Calculated properties

Crystal	Space group	Functional	Result
monoclinic Pd₂RuF₈	C2/m	r²SCAN shifted to the HSE06 gap	calculated energy difference ΔE (absorption onset minus band gap) 0.37 eV; energy at which direct absorption first reaches 10 per micrometre 3.05 eV; optical absorption coefficient for vertical transitions at a wavelength of 589 nm 0.00 per μm; ideal solar conversion efficiency of a 0.5 micron thick PV cell without phonon-assisted absorption 7.9 %
orthorhombic NaCuZrTe₃	Pnma	r²SCAN+rVV10	n(Te 5p) per atom summed over filled states 4.7; tellurium 5p band centre (filled states only, valence band top at zero) -2.89 eV